DFT results

Compound, Symmetry, Theory, Unit cell volume (18 atoms) [Å³]
UW4C4, "I4/m, No. 87", r2SCAN, 221.4